Simulation summary

| compound | symmetry | system | method | result |
|---|---|---|---|---|
| double perovskite OsCa3O6 | - | - | r2SCAN | elastic stiffness constant C44 68.6 GPa; elastic stiffness constant C55 50.1 GPa; elastic stiffness constant C66 67.2 GPa; elastic stiffness constant C15 -0.1 GPa; elastic stiffness constant C25 -14.0 GPa; elastic stiffness constant C35 20.9 GPa |
| RbAuS2O8 | P-1 | - | r2SCAN | average QTAIM atomic volume of Rb 25.7 Å3; average QTAIM atomic volume of Au 19.7 Å3; average QTAIM atomic volume of S 3.7 Å3; average QTAIM atomic volume of O 15.7 Å3 |
| C2H10Cl2N2 | P2_1/c | - | HSE06 | calculated Eg (direct) 7.04 eV; calculated Eg (with SOC) 6.81 eV |
| Ga2Cu2Te3S | C2 | T = 300 K | r²SCAN+rVV10 | median heat-carrier MFP 120 nm; median speed of heat-carrying phonons 2.1 km s⁻¹; median τph (heat carriers) 52 ps |
| MoNb2Ta4 | P-1 | - | r2SCAN | reflectance at 450 nm 51 %; reflectance at 550 nm 52 %; reflectance at 633 nm 54 %; reflectance at 650 nm 55 % |
| Sn2MgSc2 | Cmc2_1 | - | r2SCAN | DOS(EF) (with SOC) 0.22 per eV per atom |
| RhRb4SbCl12 | P4/mmm | - | r²SCAN+rVV10 shifted to the HSE06 gap | calculated absorption threshold measured from the band-gap energy 0.22 eV; E_onset (direct absorption, α = 10/μm) 4.67 eV; 589 nm absorption coefficient due to k-conserving transitions 0.00 per μm; limiting efficiency of a 0.5-micrometre-thick solar cell based on the direct absorption spectrum 19.4 % |
| C12H24HgI2O6 | C2/m | - | r²SCAN+rVV10 shifted to the HSE06 gap | E_onset (direct absorption, α = 1/μm) 4.33 eV; calculated absorption threshold measured from the band-gap energy 0.15 eV; E_onset (direct absorption, α = 10/μm) 4.42 eV; 589 nm absorption coefficient due to k-conserving transitions 0.00 per μm; limiting efficiency of a 0.5-micrometre-thick solar cell based on the direct absorption spectrum 0.0 % |
| C5H12N2S | C2/c | - | r²SCAN+rVV10 | C 2p orbital occupancy per atom 2.8; occupied C 2p band center relative to the valence band maximum -5.82 eV; H 1s orbital occupancy per atom 0.6; occupied H 1s band center relative to the valence band maximum -5.64 eV; N 2p orbital occupancy per atom 3.0; occupied N 2p band center relative to the valence band maximum -5.00 eV |
| PuNiRa2O6 | Fm-3m | - | HSE06 | calculated Eg (direct) 2.46 eV |
| C12H16AgBF4N4O2 | P-4 | - | r²SCAN+rVV10 | electron band mass 7.20 m_e |
| CoTiAs | P-62m | - | r2SCAN | density 7.49 g/cm³; E_hull (compound itself excluded from the hull) 140 meV/atom; cohesion energy 4.81 eV atom⁻¹; N(EF) 0.44 per eV per atom |
| (10-10)-oriented Ni2SrGe surface | P6_3/mmc | half a layer of Ge termination above SrNi2 | r2SCAN | half the trace of the surface stress tensor (tensile positive) 0.1 N/m |
| Ni3Si4 | C2/m | -1.2% isotropic strain within the (010) plane | SevenNet-l3i5 (machine-learned potential) | mean atomic volume 12.5 Å³ per atom |
| Sr2FeO3S | P4/nmm | - | r2SCAN | degree of spin polarization of the current 86 % |
| Mg2Ba2Sb3 | C2/m | [001] axis strained uniaxially by -0.5% | PBEsol | elastic strain energy 0.171 meV/atom; axial stress under uniaxial loading (tensile positive) -0.312 GPa |